DFT (PBEsol) run on LaSrAsS (R3m, rhombohedral), +5.4% shear strain between [11-20] and [0001] finished: wavenumber of the lowest-lying optical phonon at the Brillouin zone centre (negative if imaginary) = 89.68 cm^-1
DFT (PBEsol) run on Zr5Zn (P-62m), +2.25% shear strain between [1-100] and [11-20] finished: wavenumber of the lowest-lying optical phonon at the Brillouin zone centre (negative if imaginary) = 66.33 cm^-1
hybrid DFT (HSE06) run on Nb3Ta4 (R-3m, rhombohedral) finished: wavenumber of the lowest-lying optical phonon at the Brillouin zone centre (negative if imaginary) = 62.11 cm^-1
hybrid DFT (HSE06) run on BeCu2SnSeS3 (P1), at 20 GPa finished: wavenumber of the lowest-lying optical phonon at the Brillouin zone centre (negative if imaginary) = 42.49 cm^-1
PET-OMat-S (machine-learned potential) run on CdBeGe2As4 (I-4, tetragonal), +2% uniaxial strain along [001] finished: wavenumber of the lowest-lying optical phonon at the Brillouin zone centre (negative if imaginary) = 65.12 cm^-1
PET-OMat-S (machine-learned potential) run on LiICl2 (R-3m, rhombohedral) finished: wavenumber of the lowest-lying optical phonon at the Brillouin zone centre (negative if imaginary) = -82.83 cm^-1
PET-OMat-S (machine-learned potential) run on chalcopyrite GaAgTe2, +3% biaxial strain in the (110) plane, other dimensions held finished: wavenumber of the lowest-lying optical phonon at the Brillouin zone centre (negative if imaginary) = 32.62 cm^-1
EAM (force field) run on CuAu3 (I4/mmm, tetragonal), -1.2% biaxial strain in the (100) plane finished: wavenumber of the lowest-lying optical phonon at the Brillouin zone centre (negative if imaginary) = 90.43 cm^-1
MACE-MPA-0 (machine-learned potential) run on AlMn2Si2 (P-3m1, trigonal) (remark: not the ground state) finished: wavenumber of the lowest-lying optical phonon at the Brillouin zone centre (negative if imaginary) = 121.1 cm^-1
MACE-MPA-0 (machine-learned potential) run on CuRhTe4 (P2/m, monoclinic) finished: wavenumber of the lowest-lying optical phonon at the Brillouin zone centre (negative if imaginary) = 57.42 cm^-1
DFT (r2SCAN) run on BiGaO3 (Cm), at 3 GPa finished: wavenumber of the lowest-lying optical phonon at the Brillouin zone centre (negative if imaginary) = 77.78 cm^-1, ε_∞ (isotropic average) = 5.198, isotropically averaged refractive index n(λ → ∞) = 2.280
DFT (PBEsol) run on SrPtZn (P63/mmc), on the lattice of BaPtZn finished: wavenumber of the lowest-lying optical phonon at the Brillouin zone centre (negative if imaginary) = 45.23 cm^-1, ρ_ph(300 K) in the ab plane = 9.597 μΩ cm, phonon-limited resistivity along the c axis at room temperature = 18.46 μΩ cm, λ_ep = 0.249, average distance an electron travels between collisions at room temperature = 15.28 nm
DFT (PBEsol) run on L12 Ni3V (Pm-3m, cubic) finished: wavenumber of the lowest-lying optical phonon at the Brillouin zone centre (negative if imaginary) = 208.8 cm^-1
PET-OMat-S (machine-learned potential) run on AlMgCu6 (Fm-3m, cubic) finished: wavenumber of the lowest-lying optical phonon at the Brillouin zone centre (negative if imaginary) = 98.31 cm^-1
hybrid DFT (HSE06) run on IrCu3Al2 (Cmmm) finished: wavenumber of the lowest-lying optical phonon at the Brillouin zone centre (negative if imaginary) = 116.4 cm^-1
SOGGA11 run on ScSbSe (I4/mmm, tetragonal) finished: wavenumber of the lowest-lying optical phonon at the Brillouin zone centre (negative if imaginary) = 22.61 cm^-1
DFT (PBEsol) run on SrGeP2O8 (C2/m), -0.5% uniaxial strain along [010] finished: wavenumber of the lowest-lying optical phonon at the Brillouin zone centre (negative if imaginary) = 40.35 cm^-1, ε_∞ (isotropic average) = 3.011, isotropically averaged refractive index n(λ → ∞) = 1.735
BEEF-vdW run on ZnZrHf (P6_3/mmc, hexagonal) finished: wavenumber of the lowest-lying optical phonon at the Brillouin zone centre (negative if imaginary) = 52.79 cm^-1
PET-OMat-S+D3(BJ) (machine-learned potential) run on β-SeO2, +1.6% biaxial strain in the (001) plane finished: wavenumber of the lowest-lying optical phonon at the Brillouin zone centre (negative if imaginary) = 14.08 cm^-1
hybrid DFT (HSE06) run on In5CuY (P4/mmm, tetragonal) finished: wavenumber of the lowest-lying optical phonon at the Brillouin zone centre (negative if imaginary) = 63.92 cm^-1
hybrid DFT (HSE06) run on half-Heusler PtHfGe, +3.6% uniaxial strain along [001] finished: wavenumber of the lowest-lying optical phonon at the Brillouin zone centre (negative if imaginary) = 161.2 cm^-1
DFT (r2SCAN) run on ZnCa2O3 (Cc, monoclinic) finished: wavenumber of the lowest-lying optical phonon at the Brillouin zone centre (negative if imaginary) = 73.22 cm^-1, ε_∞ (isotropic average) = 3.398, isotropically averaged refractive index n(λ → ∞) = 1.843
DFT-LDA run on Au3Cd2Si (R-3m, rhombohedral) finished: wavenumber of the lowest-lying optical phonon at the Brillouin zone centre (negative if imaginary) = -56.96 cm^-1
PET-OMAD-S (machine-learned potential) run on Cd2ZnSe3 (P3m1, trigonal), -3% uniaxial strain along [0001], other dimensions held finished: wavenumber of the lowest-lying optical phonon at the Brillouin zone centre (negative if imaginary) = 20.56 cm^-1
PET-OMat-S (machine-learned potential) run on Cd3Hg2Se5 (R3m) finished: wavenumber of the lowest-lying optical phonon at the Brillouin zone centre (negative if imaginary) = 18.42 cm^-1
DFT (r2SCAN) run on MnNi2Co (R-3m, rhombohedral) finished: wavenumber of the lowest-lying optical phonon at the Brillouin zone centre (negative if imaginary) = 46.99 cm^-1
DFT (r2SCAN) run on monoclinic Cu2GeS3, +1.5% biaxial strain in the (010) plane finished: wavenumber of the lowest-lying optical phonon at the Brillouin zone centre (negative if imaginary) = 68.21 cm^-1
DFT (PBEsol) run on Zn3BeS2Se2 (R3m, rhombohedral) finished: wavenumber of the lowest-lying optical phonon at the Brillouin zone centre (negative if imaginary) = 48.59 cm^-1, ε_∞ (isotropic average) = 6.433, isotropically averaged refractive index n(λ → ∞) = 2.536, optical anisotropy Δn (n_e − n_o) = 0.015
DFT (r2SCAN) run on AlBNP (P3m1) finished: wavenumber of the lowest-lying optical phonon at the Brillouin zone centre (negative if imaginary) = 193.4 cm^-1, direction-averaged lattice contribution to the thermal conductivity at room temperature = 207.4 W/mK, phonon thermal conductivity perpendicular to the c-axis at room temperature = 242.5 W/mK, lattice thermal conductivity κ_L along c at room temperature = 137.4 W/mK, direction-averaged lattice contribution to the thermal conductivity at room temperature with every element isotopically pure = 212.8 W/mK
DFT (PBEsol) run on RbBrF2 (R-3m) finished: wavenumber of the lowest-lying optical phonon at the Brillouin zone centre (negative if imaginary) = 65.65 cm^-1, ε_∞ (isotropic average) = 2.174, isotropically averaged refractive index n(λ → ∞) = 1.475, optical anisotropy Δn (n_e − n_o) = 0.203
DFT (PBEsol) run on Al5NiY3 (P-62m, hexagonal) finished: wavenumber of the lowest-lying optical phonon at the Brillouin zone centre (negative if imaginary) = 123.3 cm^-1, ρ_ph(300 K) in the ab plane = 23.58 μΩ cm, phonon-limited resistivity along the c axis at room temperature = 27.42 μΩ cm, λ_ep = 0.193, average distance an electron travels between collisions at room temperature = 10.54 nm
hybrid DFT (HSE06) run on PtCuCaSi2 (I-4m2, tetragonal), +2.4% biaxial strain in the (001) plane finished: wavenumber of the lowest-lying optical phonon at the Brillouin zone centre (negative if imaginary) = 71.36 cm^-1